Task: estimate the r2SCAN result for a film of TiSi on Si (111), with interfacial La.
Answer: interface energy 0.94 J/m2